{"formula": "SrTi₂Nb₂O₆", "sg": "P4/mmm", "xc": "HSE06", "net moment per formula unit [μB]": 0.00}
{"formula": "MnV₄O₅", "sg": "C2/m", "xc": "r2SCAN", "net moment per formula unit [μB]": 0.00}
{"formula": "Ti₃Rh", "sg": "Fm3̄m", "xc": "MS0", "remark": "not the ground state", "net moment per formula unit [μB]": 2.90}
{"formula": "LiSbS2", "sg": "Cm", "xc": "rev-vdW-DF2", "net moment per formula unit [μB]": 0.00}
{"formula": "La5YMo2O12", "sg": "P1", "xc": "HSE06", "remark": "not the ground state", "net moment per formula unit [μB]": 6.0}
{"formula": "Mo₆Co₇", "sg": "R3̄m", "xc": "PBEsol", "net moment per formula unit [μB]": 1.83}
{"formula": "Li₃Mn₂(P₂O₇)₂", "sg": "P1", "xc": "r2SCAN", "net moment per formula unit [μB]": 9.00}
{"formula": "Li₂YZrF₈", "sg": "I4̄", "xc": "r2SCAN", "net moment per formula unit [μB]": 1.00}
{"formula": "SiHBr", "sg": "C2/m", "xc": "r2SCAN+rVV10", "net moment per formula unit [μB]": 0.00}
{"formula": "Ta₂Mn₃Ni", "sg": "R3̄m", "xc": "r2SCAN", "net moment per formula unit [μB]": 0.00}
{"formula": "KSbSeS", "sg": "P1", "xc": "r2SCAN+rVV10", "net moment per formula unit [μB]": 0.00}
{"formula": "Mn₄RhAu₃", "sg": "I4/mmm", "xc": "r2SCAN", "remark": "not the ground state; doubtful: it relaxed to a cell whose proportions differ from the given one's by over 8%", "net moment per formula unit [μB]": 18.16}